{"formula": "BaHMgP", "sg": "P63mc, No. 186", "xc": "PET-OMat-S+D3(BJ) (machine-learned potential)", "shear modulus (Hill average) [GPa]": 29.32, "Young's modulus (Hill average) [GPa]": 71.84, "elastic constant C11 [GPa]": 84.63, "elastic constant C12 [GPa]": 30.72, "elastic constant C13 [GPa]": 24.69, "elastic constant C33 [GPa]": 66.58}